DFT results

Ca$_{2}$NH (space group P-3m1, #164) | MACE-MPA-0 (machine-learned potential) | unit cell volume (4 atoms): 67.42 Å³ | volume per atom: 16.86 Å³
Pb$_{7}$Si (space group R3m, #160) | PET-OMat-S (machine-learned potential) | unit cell volume (hexagonal axes): 963.4 Å³ | number of atoms in the cell: 24
Ag$_{4}$WTe$_{4}$ (space group P1, #1) | r2SCAN+rVV10 | unit cell volume: 436.5 Å³ | number of formula units Z: 2
SnSi (space group Pmma, #51) | PBE | unit cell volume: 110.5 Å³ | number of atoms in the cell: 4
HfSnO$_{4}$ (space group P2$_{1}$/m, #11) | LDA | unit cell volume: 133.0 Å³ | number of formula units Z: 2
CrAl$_{3}$ (space group I4/mmm, #139) | r2SCAN | unit cell volume (8 atoms): 117.6 Å³
Ba$_{2}$Pd$_{3}$Ge (space group R-3m, #166) | r2SCAN-L | unit cell volume (hexagonal axes): 405.0 Å³ | number of formula units Z: 3
InAlAs$_{2}$ (space group R3m, #160) | PBE | unit cell volume (hexagonal axes): 316.1 Å³ | number of formula units Z: 3
Sc$_{5}$Mg$_{4}$Hf (space group P4/mmm, #123) | r2SCAN | unit cell volume (Z = 1): 234.2 Å³
Cu$_{2}$ScAlCl$_{8}$ (space group C2, #5) | r2SCAN+D3(BJ) | unit cell volume: 585.9 Å³ | number of atoms in the cell: 24 | volume per atom: 24.41 Å³
Cs$_{3}$Ag$_{2}$MgBr$_{9}$ (space group P-3m1, #164) | r2SCAN+rVV10 | unit cell volume (15 atoms): 465.2 Å³
SrSeO$_{4}$ (space group P2$_{1}$/c, #14) | r2SCAN+D3 | unit cell volume: 344.4 Å³ | number of formula units Z: 4 | volume per atom: 14.35 Å³
CSe$_{2}$ (space group P4$_{2}$/mnm, #136) | LDA | unit cell volume (6 atoms): 155.1 Å³
BaAl2S4 (space group I422) | LDA | unit cell volume: 334.7 Å³ | number of atoms in the cell: 14 | volume per atom: 23.91 Å³
Ca3Zn4 (space group Immm) | PBEsol | unit cell volume: 327.8 Å³ | number of formula units Z: 2 | volume per atom: 23.42 Å³
TaHfC$_{2}$ (space group P-3m1, #164) | LDA | unit cell volume: 48.00 Å³ | number of formula units Z: 1
PbTaNO$_{2}$ (space group P4/mmm, #123) | r2SCAN | unit cell volume: 66.84 Å³ | number of atoms in the cell: 5
Pt$_{2}$GaAl$_{2}$ (space group P3m1, #156) | PBE | unit cell volume: 82.26 Å³ | number of atoms in the cell: 5
Zn$_{2}$SnGeAsSb$_{3}$ (space group P1, #1) | PBEsol | unit cell volume: 224.3 Å³ | number of atoms in the cell: 8
Ta$_{4}$Rh$_{5}$ (space group I4/mmm, #139) | r2SCAN | unit cell volume: 278.8 Å³ | number of formula units Z: 2
BaSrOTe (space group P4/nmm, #129) | r2SCAN+rVV10 | unit cell volume: 233.8 Å³ | number of atoms in the cell: 8 | volume per atom: 29.22 Å³
NbFe6Ir (space group P4/mmm) | r2SCAN | unit cell volume: 103.1 Å³ | number of atoms in the cell: 8 | volume per atom: 12.88 Å³
Sc2Co3Ru (space group R-3m) | r2SCAN | unit cell volume (hexagonal axes, 18 atoms): 261.0 Å³
NbTaAl10 (space group R-3) | PET-OMAD-S (machine-learned potential) | unit cell volume (hexagonal axes): 572.4 Å³ | number of formula units Z: 3
LiYRhSb (space group F-43m, #216) | HISS | unit cell volume: 285.0 Å³ | number of atoms in the cell: 16
LiHg$_{2}$Br$_{5}$ (space group Cm, #8) | r2SCAN+rVV10 | unit cell volume: 479.4 Å³ | number of atoms in the cell: 16 | volume per atom: 29.96 Å³
TiGeSe (space group P4/nmm, #129) | r2SCAN+rVV10 | unit cell volume: 101.4 Å³ | number of atoms in the cell: 6
HfZrS$_{4}$ (space group P-3m1, #164) | LDA | unit cell volume: 125.7 Å³ | number of atoms in the cell: 6
Cs2SnP2 (space group Ibam) | MACE-MPA-0+D3(BJ) (machine-learned potential) | unit cell volume: 721.4 Å³ | number of formula units Z: 4
In$_{2}$AlP$_{2}$As (space group I-4m2, #119) | r2SCAN | unit cell volume: 295.7 Å³ | number of formula units Z: 2
NbMoSi2 (space group Imm2) | r2SCAN+SOC | unit cell volume (8 atoms): 128.0 Å³
BaTi$_{4}$O$_{9}$ (space group Pmmn, #59) | PBE0 | unit cell volume (28 atoms): 346.1 Å³